Within PET-MAD-S 1.6 (machine-learned potential), TlF3 in Pnma is found to have a unit cell volume of 199.6 Å³, a number of formula units Z of 4 and a volume per atom of 12.47 Å³. Within DFT-PBEsol, K2Se in Pnma is found to have a unit-cell volume (Z = 4) of 398.3 Å³. Within DFT-PBEsol, Be4Te3Se in P-43m is found to have a unit-cell volume of 166.0 Å³ and a number of formula units Z of 1. Within WC, LaZn3Al in I4mm is found to have a unit cell volume (Z = 2) of 190.2 Å³.